| formula | symmetry | system | functional | remark | result |
|---|---|---|---|---|---|
| SrCa<sub>2</sub>BiN<sub>3</sub> | C2/m | - | DFT (r2SCAN) | - | formation energy -0.8 eV per atom |
| CaZnSi<sub>2</sub>N<sub>4</sub> | I-4 | - | DFT (r2SCAN) | - | rms displacement along one axis at 298 K (Ca) 0.087 Å; rms displacement along one axis at 298 K (Zn) 0.082 Å; rms displacement along one axis at 298 K (Si) 0.058 Å; rms displacement along one axis at 298 K (N) 0.071 Å |
| HoCrB<sub>4</sub> | Pbam | (010) facet, terminated by 2 B, with Ho beneath | DFT (r2SCAN) | - | surface energy 3.1 J/m² |
| double perovskite Sr<sub>2</sub>CaIrO<sub>6</sub> | - | (10-1) facet, O-terminated, with O and O beneath | DFT (r2SCAN) | - | surface energy 1.4 J/m² |
| CaRuAsF | P4/nmm | - | DFT (r2SCAN) | - | formation energy -2.1 eV per atom |
| LaRh<sub>2</sub>B<sub>2</sub>C | I4/mmm | (114) facet | DFT (r2SCAN) | - | surface energy 1.7 J/m² |
| ZnPdPt<sub>2</sub>O<sub>6</sub> | Cmmm | free holes | r2SCAN+SOC | The undoped crystal's own electrons and holes change the coefficient by 10 μV/K or more up to 10¹⁹ per cm³ at 900 K, and the second set's often at heavier doping and lower temperature too. Those values hang on the gap, and on giving electrons and holes the same relaxation time. r2SCAN usually makes a gap too narrow. HSE06 gives these bands a gap of 2.18 eV | Seebeck coefficient at 300 K (doping 1e+18 per cm³) 665 μV/K; Seebeck coefficient at 300 K (doping 1e+19 per cm³) 467 μV/K; Seebeck coefficient at 300 K (doping 1e+20 per cm³) 273 μV/K; Seebeck coefficient at 300 K (doping 1e+21 per cm³) 92 μV/K |
| MoZn<sub>6</sub> | Fm-3m | - | DFT (r2SCAN) | - | vibrational free energy (50 K) 27 meV/atom; vibrational free energy (100 K) 23 meV/atom; vibrational free energy (200 K) 2 meV/atom; vibrational free energy (298 K) -30 meV/atom; vibrational free energy (600 K) -171 meV/atom; vibrational free energy (1000 K) -418 meV/atom |
| Ag<sub>3</sub>Au<sub>2</sub>Zn<sub>2</sub> | Immm | - | DFT (r2SCAN) | - | elastic constant (C11) 128 GPa; elastic constant (C12) 90.9 GPa; elastic constant (C13) 81.5 GPa; elastic constant (C22) 152 GPa; elastic constant (C23) 118 GPa; elastic constant (C33) 164 GPa |
| monoclinic ZnWO<sub>4</sub> | - | free holes | HSE06+SOC | - | highest power factor over relaxation time (300 K) 30 ×10¹⁰ W/(m K² s); highest power factor over relaxation time (600 K) 41 ×10¹⁰ W/(m K² s); highest power factor over relaxation time (900 K) 43 ×10¹⁰ W/(m K² s) |
| Ti<sub>3</sub>P | P4<sub>2</sub>/n | - | DFT (r2SCAN) | - | mean Bader charge (Ti) 0.74 e; mean Bader charge (P) -2.22 e |
| Y<sub>2</sub>PtAu<sub>3</sub> | Pmm2 | - | DFT (r2SCAN) | - | absorption of a small sphere in water (400 to 700 nm) 23 μm²/μm³; absorption of a small sphere in water (700 to 1350 nm) 5.9 μm²/μm³ |
| HfTaS2Se2 | P3m1 | P substituting for S (next to 3 Hf), 1 in 8 | r2SCAN+D3(BJ) | - | substitution energy 2.4 eV |
| ordered Mg<sub>0.25</sub>Zn<sub>0.75</sub>Se | I-42m | free holes | HSE06+SOC | - | highest power factor over relaxation time (with a coefficient of at least 100 microvolt per K, 600 K) 25 ×10¹⁰ W/(m K² s) |
| Sr6Mg7H26 | C2/m | (001) surface, ending in 2 H over 2 Mg and, on the other side, ending in Sr over 2 H | DFT (r2SCAN) | - | mean surface energy 0.60 J/m²; filled surface states above valence top 0.16 eV; mean tensile surface stress averaged over directions 0.2 N/m |
| 8H-ZnS | - | S antisite on the Zn site (S<sub>Zn</sub>), site 2b at 1/3 2/3 0.75 | r2SCAN with HSE06 band edges | - | zero phonon line (hole capture at charge -1) 1.99 eV; relaxation energy (hole capture at charge -1) 0.96 eV; mean phonon energy (hole capture at charge -1) 21 meV; lower bound on the Huang Rhys factor (hole capture at charge -1) 45.4; classical barrier to nonradiative capture (hole capture at charge -1) 0.27 eV; emission peak if radiative (hole capture at charge -1) 1.02 eV |